First-principles data

Calculations on Ba(Hf)–Ca(Hf) in baddeleyite-type hafnium dioxide with r2SCAN (remark: the host may rearrange around Ba_Hf–Ca_Hf(-2)) yield a metastable (-1/-2) CTL above the VBM of 0.52 eV and a metastable (-2/-3) CTL above the VBM of 1.45 eV.
With r2SCAN, we obtain for Ti6SiC2 [#174] an electronic DOS in a window of about ±0.2 eV centered on the Fermi energy of 0.441 states/eV per atom.